Simulation summary

| compound | space group | functional | result |
|---|---|---|---|
| CdHg2ZnS4 | C2 | Stillinger-Weber (force field) | cell volume V (16 atoms) 378.5 Å³ |
| hexagonal LaSiGe | P6/mmm | MACE-MPA-0 (machine-learned potential) | conventional cell volume (6 atoms) 137.9 Å³; volume per atom 22.98 Å³ |
| orthorhombic IrHf2Si2 | Immm | GGA-PBEsol | volume of the conventional unit cell (10 atoms) 160.3 Å³ |
| rhombohedral Ga2Y5N7 | R3m | GGA-PBEsol | volume of the unit cell (hexagonal axes) 673.3 Å³; number of formula units Z 3 |